Simulation summary

HSE06+BSE predicts that LiO (P42/mnm) (-3% biaxial strain in the (001) plane, other dimensions held) has a binding energy of the lowest zero-momentum exciton of 3.838 eV and an optical gap (lowest bright exciton) of 5.038 eV.
B3LYP predicts that Mg₂BN₂I (C2/c) has an incompressibility of 67 GPa.